{"formula": "Cu2CdGeSeSTe2", "sg": "Cm", "xc": "optPBE-vdW", "cell volume V [Å³]": 418.4, "number of atoms in the cell": 16}